Pm-3m HoMg(110) on P63mc AlN(11-20) by r2SCAN+rVV10 (remark: this method failed a lab check: work of separation) -> work of separation 2.05 J m-2
orthorhombic Ir₃NbMg₂ (space group Cmmm) by r²SCAN -> K0 187 GPa
hexagonal SnAgSc (space group P-62m) by r²SCAN -> calculated band gap 0.00 eV
tetragonal InAuPd₂(112) slab (space group I4/mmm) by r²SCAN -> surface energy per unit area 1.13 J m-2
Zn3In2Te6 (space group R3), at 300 K by r2SCAN+rVV10 -> lattice contribution to the thermal conductivity along a within one grain of size 100 nm 1.8 W m-1 K-1, intragrain lattice thermal conductivity along b for a grain size of 100 nm 1.8 W m-1 K-1, intragranular κ_lat along the c axis (grain size 100 nm) 1.5 W m-1 K-1
Cs3NdAs2O6 (space group P-3m1) by r2SCAN shifted to the HSE06 gap -> refractive index at 589 nm (E ⊥ c) 1.90, refractive index nc at 589 nm 1.82
orthorhombic Ga₄ZnCo (space group Ibam) by r²SCAN -> imaginary part of the interband dielectric function at 3 eV 21, imaginary part of the interband dielectric function at 5 eV 7.4
hexagonal GaCoTh (space group P-62m) by r²SCAN -> a-axis resistivity at 300 K 74 micro-ohm cm, ρc(300 K) 40 micro-ohm cm
Ba2InNbO6 (space group Fm-3m), Sn on In's site, in the growth that favours it most by r2SCAN with HSE06 band edges -> E_form (EF at midgap) -0.90 eV
LaNb11WO29 (space group Cm), (001) surface by r²SCAN -> surface energy per unit area 0.68 J m-2
monoclinic aluminium vanadate (space group C2/m) by r2SCAN shifted to the HSE06 gap -> static refractive index n(0) 2.17, electronic contribution to the dielectric constant 4.73, real refractive index (589 nm) 2.27, long-wavelength Δn 0.144, refractive-index anisotropy at 589 nm 0.167, νd 17
monoclinic GaHTe (space group Cm) by r2SCAN+rVV10 -> formation energy relative to the convex hull 23 meV per atom, cohesive energy per atom 2.88 eV per atom, mass density 4.26 g/cm3, formation energy with SOC -0.252 eV per atom
monoclinic LaCsGeSe₄ (space group P2₁) by r2SCAN+rVV10 -> me* 0.89 mₑ
triclinic Ca₃MgFe₂C₆O₁₈ (space group P-1), at 300 K by r2SCAN+U -> lattice thermal conductivity κL 3.8 W m-1 K-1, isotopically pure lattice thermal conductivity 3.9 W m-1 K-1, lattice thermal conductivity of a polycrystal with 100 nm grains 3.2 W m-1 K-1, phonon thermal diffusivity 1.6 mm²/s, volumetric heat capacity at constant volume 2.40 MJ/(m³ K), heat-capacity-weighted phonon–phonon linewidth in per cent of frequency 2.3
CaCu5-type Ni₅Yb(10-11) slab, terminated by Ni over Ni and Ni and, on the other side, terminated by YbNi₂ over Ni by r²SCAN -> average surface energy 2.11 J m-2, mean tensile surface stress averaged over in-plane directions 1.7 N/m
triclinic Tl₂SiSe₃ (space group P-1), free holes by HSE06 with spin–orbit coupling -> absolute Seebeck coefficient S(T = 600 K) at doping level N = 1e+18 cm⁻³ 638 μV/K, absolute Seebeck coefficient S(T = 600 K) at doping level N = 1e+19 cm⁻³ 441 μV/K, absolute Seebeck coefficient S(T = 600 K) at doping level N = 1e+20 cm⁻³ 249 μV/K, absolute Seebeck coefficient S(T = 600 K) at doping level N = 1e+21 cm⁻³ 91 μV/K